First-principles data

Compound	Space group	Functional	Result
InAlS₃	R32, No. 155	PET-OMAD-S (machine-learned potential)	volume of the conventional unit cell (hexagonal axes) 584.0 Å³; number of atoms in the cell 30
L21 ScCu₂Al	-	r2SCAN meta-GGA	conventional cell volume (16 atoms) 233.6 Å³
Sr₃GeO₅	P4̄3m, No. 215	DFT (PBEsol)	cell volume V 146.8 Å³; number of formula units Z 1
Rb₄ClBr₃	Pm3̄m, No. 221	r2SCAN meta-GGA	unit-cell volume 322.4 Å³; number of formula units Z 1; volume per atom 40.30 Å³